First-principles data

We ran PET-OMAD-S (machine-learned potential) on stannite CuZn2InS4 (I-42m) and found that its unit cell volume is 319.5 Å³ and its number of atoms in the cell is 16.